First-principles data

3C-SiC:VV⁰ with ε = (+1.5, +1.5, 0)%, [¹³C] = 2.7% and [²⁹Si] = 0.8% | r2SCAN hyperfine tensors | nuclear memories per centre: 0.530